| formula | symmetry | functional | magneto-crystalline anisotropy energy E_MCA [meV per magnetic atom] | magnetic hardness parameter √(K/(μ₀M_s²)) | theoretical maximum energy product [kJ/m³] | magnetization due to electron spin [T] |
|---|---|---|---|---|---|---|
| Fe3Co5 | Fmmm | r2SCAN+SOC | 0.0094 | 0.18 | 249 | 2.33 |